DFT results

Q: What does DFT-r2SCAN give for cubic RuTe2?
A: The nearest neighbours (Ru–Te) is 2.67 Å.

Task: estimate the DFT-r2SCAN result for CaYCuAu [Amm2].
Answer: nearest neighbours (Cu–Au) 2.74 Å, nearest neighbours (Y–Au) 2.99 Å and nearest neighbours (Ca–Cu) 3.01 Å

Q: What does r2SCAN+rVV10 give for Fr2SiS3 [C2/m]?
A: The nearest neighbours (Si–S) is 2.07 Å and the nearest neighbours (Fr–S) is 3.51 Å.

Q: What does DFT-r2SCAN give for La2ScSi2 [Immm]?
A: The nearest neighbours (Si–Si) is 2.54 Å, the nearest neighbours (Sc–Si) is 2.81 Å and the nearest neighbours (La–Si) is 3.20 Å.